DFT results

With SevenNet-l3i5 (machine-learned potential), we obtain for Ca5 Ni3 Si9 Sr1 in #38 a ΔH_mix relative to Ca2NiSi3 (P-62m) and Sr2NiSi3 (P-62m) of 16.40 meV/atom.